Q: What does r2SCAN shifted to the HSE06 gap give for SiO2 (Cm)?
A: The threshold energy for direct absorption of 1 per micrometer is 9.11 eV, the calculated blueshift of the absorption onset from the bandgap is 1.70 eV, the threshold energy for direct absorption of 10 per micrometer is 9.43 eV, the direct-transition absorption coefficient α(589 nm) is 0.00 per μm and the ideal solar cell efficiency for a 0.5 μm thick absorber with direct absorption only is 0.0 %.

Q: What does r2SCAN shifted to the HSE06 gap give for La2HgO4 (#12)?
A: The threshold energy for direct absorption of 1 per micrometer is 4.26 eV, the calculated blueshift of the absorption onset from the bandgap is 0.46 eV, the threshold energy for direct absorption of 10 per micrometer is 4.67 eV, the direct-transition absorption coefficient α(589 nm) is 0.00 per μm and the ideal solar cell efficiency for a 0.5 μm thick absorber with direct absorption only is 0.0 %.

Q: What does r2SCAN shifted to the HSE06 gap give for Ra2UO3N (#71)?
A: The threshold energy for direct absorption of 1 per micrometer is 3.71 eV, the calculated blueshift of the absorption onset from the bandgap is 0.56 eV, the threshold energy for direct absorption of 10 per micrometer is 4.99 eV, the direct-transition absorption coefficient α(589 nm) is 0.00 per μm and the ideal solar cell efficiency for a 0.5 μm thick absorber with direct absorption only is 0.7 %.

Task: estimate the r2SCAN+U shifted to the HSE06 gap result for LiCoInF6 (P42nm).
Answer: threshold energy for direct absorption of 1 per micrometer 5.73 eV, calculated blueshift of the absorption onset from the bandgap 1.28 eV, threshold energy for direct absorption of 10 per micrometer 7.44 eV, direct-transition absorption coefficient α(589 nm) 0.00 per μm and ideal solar cell efficiency for a 0.5 μm thick absorber with direct absorption only 0.0 %

Task: estimate the r2SCAN shifted to the HSE06 gap result for Ba2GaNbO6 (R-3m).
Answer: threshold energy for direct absorption of 1 per micrometer 4.94 eV, calculated blueshift of the absorption onset from the bandgap 0.31 eV, threshold energy for direct absorption of 10 per micrometer 5.30 eV, direct-transition absorption coefficient α(589 nm) 0.00 per μm and ideal solar cell efficiency for a 0.5 μm thick absorber with direct absorption only 0.0 %

Q: What does r2SCAN+rVV10 shifted to the HSE06 gap give for RbNaIn2Br4 (#10)?
A: The threshold energy for direct absorption of 1 per micrometer is 3.21 eV, the calculated blueshift of the absorption onset from the bandgap is 0.30 eV, the threshold energy for direct absorption of 10 per micrometer is 4.20 eV, the direct-transition absorption coefficient α(589 nm) is 0.00 per μm and the ideal solar cell efficiency for a 0.5 μm thick absorber with direct absorption only is 3.5 %.

Q: What does r2SCAN shifted to the HSE06 gap give for Ba2Cu2Te4O11Br2 (#2)?
A: The threshold energy for direct absorption of 1 per micrometer is 3.21 eV, the calculated blueshift of the absorption onset from the bandgap is 0.22 eV, the threshold energy for direct absorption of 10 per micrometer is 3.53 eV, the direct-transition absorption coefficient α(589 nm) is 0.00 per μm and the ideal solar cell efficiency for a 0.5 μm thick absorber with direct absorption only is 3.2 %.

Task: estimate the r2SCAN+rVV10 shifted to the HSE06 gap result for RbPdScCl6 (#149).
Answer: threshold energy for direct absorption of 1 per micrometer 3.52 eV, calculated blueshift of the absorption onset from the bandgap 0.88 eV, threshold energy for direct absorption of 10 per micrometer 3.64 eV, direct-transition absorption coefficient α(589 nm) 0.00 per μm and ideal solar cell efficiency for a 0.5 μm thick absorber with direct absorption only 0.8 %

Task: estimate the r2SCAN shifted to the HSE06 gap result for GaSnF5 (C2/c).
Answer: threshold energy for direct absorption of 1 per micrometer 4.97 eV, calculated blueshift of the absorption onset from the bandgap 0.01 eV, threshold energy for direct absorption of 10 per micrometer 5.10 eV, direct-transition absorption coefficient α(589 nm) 0.00 per μm and ideal solar cell efficiency for a 0.5 μm thick absorber with direct absorption only 0.0 %

Task: estimate the r2SCAN+U shifted to the HSE06 gap result for PbFe2F8 (I-42m).
Answer: threshold energy for direct absorption of 1 per micrometer 4.24 eV, calculated blueshift of the absorption onset from the bandgap 0.06 eV, threshold energy for direct absorption of 10 per micrometer 5.18 eV, direct-transition absorption coefficient α(589 nm) 0.00 per μm and ideal solar cell efficiency for a 0.5 μm thick absorber with direct absorption only 0.0 %

Q: What does r2SCAN shifted to the HSE06 gap with spin–orbit coupling give for AcZn2PN4 (#121)?
A: The threshold energy for direct absorption of 1 per micrometer is 3.45 eV, the calculated blueshift of the absorption onset from the bandgap is 0.76 eV, the threshold energy for direct absorption of 10 per micrometer is 4.50 eV, the direct-transition absorption coefficient α(589 nm) is 0.00 per μm and the ideal solar cell efficiency for a 0.5 μm thick absorber with direct absorption only is 1.8 %.

Q: What does r2SCAN+rVV10 shifted to the HSE06 gap give for Cs2KTl3Cl6 (C2/m)?
A: The threshold energy for direct absorption of 1 per micrometer is 4.82 eV, the calculated blueshift of the absorption onset from the bandgap is 0.33 eV, the threshold energy for direct absorption of 10 per micrometer is 5.14 eV, the direct-transition absorption coefficient α(589 nm) is 0.00 per μm and the ideal solar cell efficiency for a 0.5 μm thick absorber with direct absorption only is 0.0 %.

Q: What does r2SCAN shifted to the HSE06 gap give for Li2Tl2MgF6 (#166)?
A: The threshold energy for direct absorption of 1 per micrometer is 5.59 eV, the calculated blueshift of the absorption onset from the bandgap is 0.00 eV, the threshold energy for direct absorption of 10 per micrometer is 5.66 eV, the direct-transition absorption coefficient α(589 nm) is 0.00 per μm and the ideal solar cell efficiency for a 0.5 μm thick absorber with direct absorption only is 0.0 %.

Q: What does r2SCAN+rVV10 shifted to the HSE06 gap give for RbZnScCl6 (P-31c)?
A: The threshold energy for direct absorption of 1 per micrometer is 5.35 eV, the calculated blueshift of the absorption onset from the bandgap is 0.01 eV, the threshold energy for direct absorption of 10 per micrometer is 5.72 eV, the direct-transition absorption coefficient α(589 nm) is 0.00 per μm and the ideal solar cell efficiency for a 0.5 μm thick absorber with direct absorption only is 0.0 %.

Q: What does r2SCAN shifted to the HSE06 gap give for SrSiS3 (#12)?
A: The threshold energy for direct absorption of 1 per micrometer is 4.09 eV, the calculated blueshift of the absorption onset from the bandgap is 0.46 eV, the threshold energy for direct absorption of 10 per micrometer is 4.60 eV, the direct-transition absorption coefficient α(589 nm) is 0.00 per μm and the ideal solar cell efficiency for a 0.5 μm thick absorber with direct absorption only is 0.0 %.

Task: estimate the r2SCAN shifted to the HSE06 gap result for O3-NaRhO2.
Answer: threshold energy for direct absorption of 1 per micrometer 3.34 eV, calculated blueshift of the absorption onset from the bandgap 0.12 eV, threshold energy for direct absorption of 10 per micrometer 3.92 eV, direct-transition absorption coefficient α(589 nm) 0.00 per μm and ideal solar cell efficiency for a 0.5 μm thick absorber with direct absorption only 1.9 %